Simulation summary

At the r2SCAN level, monoclinic BaCaCuO<sub>3</sub> [C2/m] (T/K = 300) shows a lattice thermal conductivity of 4.2 W m⁻¹ K⁻¹, a lattice thermal conductivity without isotope scattering of 4.2 W m⁻¹ K⁻¹, a lattice thermal conductivity including grain-boundary scattering (100 nm grains) of 3.0 W m⁻¹ K⁻¹, a thermal diffusivity due to phonons of 1.7 mm²/s, an isochoric heat capacity per unit volume of 2.44 MJ/(m³ K) and a heat-capacity-weighted anharmonic phonon linewidth as a percentage of frequency of 2.7.

At the r2SCAN+rVV10 with HSE06 band edges level, a CuAl<sub>2</sub> (110) (I4/mcm) contact on ZnSe (100) (F-43m) (remark: this method failed a lab check: a barrier's change between two metals on one substrate) shows an E<sub>c</sub> − E<sub>F</sub> at the interface of 0.995 eV and an E<sub>F</sub> − E<sub>v</sub> at the interface of 1.35 eV.

According to HSE06, Tb on Ag's site in Ag2W2O7 [P-1] (site 2i at 0.22 0.83 0.54) (remark: further charges may be stable; 4f levels left out) has a (2+/0) transition level above the valence band of 2.23 eV and a (2+/0) transition level below the conduction band of 0.62 eV.

According to PBEsol, Gd3SnN [Pm-3m] has a calculated density of 9.118 g/cm3, an average nearest-neighbour interatomic distance of 2.595 Å, a cell parameter a of 4.793 Å and an average distance from the N site to its 6 nearest neighbors of 2.396 Å.

At the r2SCAN level, tetragonal CaMgIn<sub>6</sub> [P4/mmm] shows a L* (CIELAB colour) of 94, a redness (a*) of 1, a b* value of 2 and a chroma (C*<sub>ab</sub>) of 2.

At the r2SCAN+rVV10 level, monoclinic Rb<sub>2</sub>Na<sub>3</sub>InBr<sub>6</sub> [C2/m] shows a shortest Na–Br bond length of 2.97 Å, a shortest In–Br bond length of 3.30 Å and a shortest Rb–Br bond length of 3.33 Å.

At the r2SCAN level, BaRh2Sn [Pmmn] shows a resistivity–mean free path product along the worst axis of 87.1 ×10⁻¹⁶ Ω m².

At the r2SCAN level, Sc3CrN4 [P2/c] (on the lattice of Sc3MoN4) shows a calculated band gap E<sub>g</sub> of 0.00 eV.